| Crystal | Space group | System | Theory | Remark | Result |
|---|---|---|---|---|---|
| C17H11NO | P-1 | - | r2SCAN+rVV10 shifted to the HSE06 gap | - | static refractive index n(0) 1.95; electronic contribution to the dielectric constant 3.80; index of refraction at 589 nm 2.09; Δn(λ → ∞) 0.683; Δn at 589 nm 0.910; photon energy hν at the 1 per micron onset of direct absorption 2.92 eV |
| CaAu5 | F-43m | - | DFT-r2SCAN | - | temperature coefficient of resistivity at room temperature 0.34 % per K; 77 K resistivity 7.5 micro-ohm cm; current-weighted electron mean free path at room temperature 6.9 nm; Drude relaxation time at room temperature 7.7 fs; electronic heat conductivity λe at room temperature by the Wiedemann–Franz–Lorenz law 24 W m-1 K-1; unscreened plasma energy ħω_pl 4.5 eV |
| KLi2Cu2As2 | R-3m | - | DFT-r2SCAN | - | unscreened Drude plasma frequency ħω_p 3.91 eV; lowest unscreened intraband plasma energy over electric-field directions 0.09 eV; energy of the lowest plasmon mode 1.74 eV; above-plasmon transparency window width 0.09 eV; solar absorptance at zero transmittance 58 %; T_vis of a 10 nm film 61 % |
| β-Ga2O3 | - | Au_i center | r2SCAN with HSE06 band edges | further charges may be stable | zero-phonon line for electron capture in charge state +3 2.96 eV; E_rel (e⁻ capture at q = +3) 1.95 eV; average vibrational quantum for electron capture by a centre of charge +3 45 meV; Huang–Rhys factor (lower bound) for electron capture in the +3 charge state 43.5; classical CC-diagram barrier to nonradiative electron trapping by a defect of charge +3 0.13 eV; vertical emission energy for radiative electron capture by the +3 state 1.01 eV |